Calculated properties

[PET-OMat-S (machine-learned potential)] C2HfVW in R3m: cell volume V (hexagonal axes) = 181.7 Å³, number of atoms in the cell = 15
[r²SCAN+rVV10] V2In in I4/mmm: cell volume V (Z = 2) = 94.26 Å³
[DFT (r2SCAN)] palladium ditelluride in Pa-3: cell volume V = 296.3 Å³, number of formula units Z = 4, volume per atom = 24.69 Å³
[MS-B86bl] AsBiY2 in P4/mmm: cell volume V = 113.0 Å³, number of formula units Z = 1